We ran r²SCAN+rVV10 on the tantalum pentoxide (100)/ruthenium(0001) interface (remark: this method missed its lab check) and found that its out-of-plane static ε_r of the film is 28.3.
We ran DFT-r2SCAN on Ta2Nb5V [I4/mmm, no. 139] and found that its magnetic moment per atom is 0.00 μ_B/atom.
When FeZr6Br14 [Cmce, no. 64] is calculated with r²SCAN+rVV10, the conduction-band effective mass along a is 9.3 mₑ, the electron effective mass m_e* along the b direction is 9.4 mₑ and the m_e*[001] is 21 mₑ.
We ran r²SCAN+rVV10 on Ba8RuAg2 [C2/m] and found that its closest Ag–Ag contact distance is 2.87 Å, its minimum Ba–Ru interatomic distance is 2.90 Å and its minimum Ba–Ag interatomic distance is 3.31 Å.
When CeYGeCl2 [P3m1, no. 156] is calculated with r²SCAN+rVV10 (remark: One compound that might be among its lowest competing phases, CeY4Ge4 (structure by analogy, space group P2_12_12_1, with 36 atoms in its primitive cell), went uncalculated, so the energy above the hull may be too low), the energy above the convex hull is 18 meV per atom.
We ran r²SCAN+D3(BJ) on Hf2ZrSe3Te3 [P3m1, no. 156] (using the Hf2TiSe3Te3 cell parameters) and found that its avg. NN distance r_NN is 2.752 Å and its average nearest-neighbor distance at the 6-coordinate Zr site is 2.869 Å.
We ran DFT (LDA) on K6OSe2 [P-3m1] and found that its strong optical absorption onset E_onset at 10 μm⁻¹ is 2.754 eV, its R(589 nm) is 16.11 %, its refractive index at a wavelength of 589 nm is 2.323, its optical extinction coefficient at a wavelength of 589 nm is 0.186, its refractive index at a wavelength of 193 nm is 0.965 and its optical extinction coefficient at a wavelength of 193 nm is 1.235.
When the V_Zn–Sn_In center in InGaZnO4 [P2/m, no. 10] (ordered arrangement of the alloy atoms) is calculated with PBE0 (remark: the host may rearrange around Sn_In–v_Zn(+1); Sn_In–v_Zn can rearrange into a lower defect), the (+1/-1) charge transition level above the VBM is 1.23 eV.
When Mn3FeTe6 [R3] is calculated with DFT-r2SCAN, the size of the spin moment per manganese atom with spin-orbit interaction included is 4.01 μ_B, the size of the spin moment per iron atom with spin-orbit interaction included is 3.47 μ_B, the size of the spin moment per tellurium atom with spin-orbit interaction included is 0.17 μ_B and the total spin magnetic moment with spin-orbit coupling is 7.36 μB per formula unit.
We ran HSEsol on a neutral Ta vacancy in a sheet of NaTaOCl4 (28-atom cell) and found that its ionization energy is 8.40 eV.
When V2FePt [P4/mmm] is calculated with DFT-r2SCAN, the average V Bader charge is 0.95 e, the average Fe Bader charge is -0.12 e and the average Pt Bader charge is -1.77 e.
We ran r²SCAN+U on Ca2TaWO6 [R3, no. 146] and found that its largest spin magnetic moment in an atom-centered sphere is 1.41 μ_B.